At the r2SCAN level, Rh4Zn3Sb (rhodium zinc antimonide) in I4/mmm, No. 139 shows a cell volume V of 225.8 Å³ and a number of atoms in the cell of 16.
At the r2SCAN level, FeTa4S8 (iron tantalum sulfide) in P63/mmc, No. 194 shows a cell volume V (Z = 2) of 469.6 Å³.
According to rSCAN, copper selenophosphate in P-43m, No. 215 has a cell volume V (8 atoms) of 164.6 Å³.
At the HSE06 level, Fe2PdAl3 intermetallic in P-3m1, No. 164 (remark: doubtful: a missing or small moment may come from starting with too little spin, or none) shows a cell volume V of 73.12 Å³, a number of atoms in the cell of 6 and a volume per atom of 12.19 Å³.
At the r2SCAN level, ZrTiGe2O8 in Immm, No. 71 shows a cell volume V of 252.2 Å³ and a number of atoms in the cell of 24.
According to rev-vdW-DF2, AlB3N2As2 in P-6m2, No. 187 has a cell volume V of 119.7 Å³ and a number of formula units Z of 1.
According to PBEsol, PbSbSe2I in C2/m, No. 12 has a cell volume V of 629.8 Å³ and a number of formula units Z of 4.
At the PBEsol level, Ag2AlSn intermetallic in P4/mmm, No. 123 shows a cell volume V of 74.23 Å³, a number of atoms in the cell of 4 and a volume per atom of 18.56 Å³.
According to vdW-DF3-opt2, AlN in Fm-3m has a cell volume V of 67.04 Å³ and a number of formula units Z of 4.
At the r²SCAN+rVV10 level, hexagonal tripotassium antimonide shows a cell volume V (Z = 2) of 336.2 Å³.
At the SevenNet-l3i5 (machine-learned potential) level, Zr2BiO2 (zirconium bismuth oxide) in I4/mmm, No. 139 shows a cell volume V (10 atoms) of 170.9 Å³ and a volume per atom of 17.09 Å³.
At the r2SCAN level, Hf4Ag3PdCu4 intermetallic in Cmmm, No. 65 shows a cell volume V of 790.0 Å³ and a number of atoms in the cell of 48.
At the r2SCAN level, Ta5Mo intermetallic in C2/m, No. 12 shows a cell volume V of 211.2 Å³, a number of atoms in the cell of 12 and a volume per atom of 17.60 Å³.
At the r2SCAN level, ZnGaPS in P3m1 shows a cell volume V of 239.8 Å³, a number of atoms in the cell of 12 and a volume per atom of 19.98 Å³.
At the BLYP level, CsCeCdSe3 in Cmcm shows a cell volume V (Z = 4) of 905.0 Å³.
According to PBEsol, GdSn intermetallic in Pm-3m, No. 221 has a cell volume V of 53.13 Å³ and a number of formula units Z of 1.
At the r²SCAN+rVV10 level, YCr2As3 (yttrium chromium arsenide) in I4/mmm, No. 139 shows a cell volume V (Z = 2) of 291.2 Å³.
According to r2SCAN, CsNi3AuS2 (cesium nickel gold sulfide) in R-3m, No. 166 has a cell volume V (hexagonal axes) of 492.0 Å³ and a number of atoms in the cell of 21.
According to PW91, rock-salt HfN in Fm-3m has a cell volume V of 93.72 Å³ and a number of formula units Z of 4.
According to PBEsol, GePbC in P3m1, No. 156 has a cell volume V (Z = 2) of 115.0 Å³.
According to PET-OMat-S (machine-learned potential), Li2MnCo3O8 (lithium manganese cobalt oxide) in R3m, No. 160 has a cell volume V (hexagonal axes, Z = 3) of 410.9 Å³.
According to r²SCAN+D3(BJ), Zr3V2Se10 in C2/m has a cell volume V (30 atoms) of 704.5 Å³ and a volume per atom of 23.48 Å³.
At the PET-MAD-S 1.6 (machine-learned potential) level, Sn2SbAs5 in Fmm2 shows a cell volume V of 771.0 Å³ and a number of formula units Z of 4.
At the r2SCAN level, NbInSi (niobium indium silicide) in P4/nmm, No. 129 shows a cell volume V (Z = 2) of 112.4 Å³.
According to MACE-MPA-0 (machine-learned potential), HfTiZr2O8 (hafnium titanium zirconium oxide) in P-1, No. 2 has a cell volume V of 149.9 Å³ and a number of formula units Z of 1.
According to PBEsol, B2 LaMg in Pm-3m, No. 221 has a cell volume V (Z = 1) of 59.62 Å³ and a volume per atom of 29.81 Å³.
At the rVV10 level, C3H3N7S3 in P-1, No. 2 shows a cell volume V of 430.1 Å³, a number of atoms in the cell of 32 and a volume per atom of 13.44 Å³.
According to OFR2, dinickel silicide in P-62m, No. 189 has a cell volume V (9 atoms) of 95.80 Å³.
According to r2SCAN, Sc2Ga3AlN6 (scandium gallium aluminum nitride) in Cmmm, No. 65 has a cell volume V of 241.1 Å³ and a number of atoms in the cell of 24.
At the PET-OMat-S (machine-learned potential) level, TaZrCrMo3 intermetallic in R3m, No. 160 shows a cell volume V (hexagonal axes) of 305.0 Å³ and a number of atoms in the cell of 18.
At the N12 level, La2ScZn in P4mm shows a cell volume V of 109.8 Å³ and a number of formula units Z of 1.
According to r2SCAN, Zn7SeS5Te in Cm has a cell volume V of 592.0 Å³ and a number of formula units Z of 2.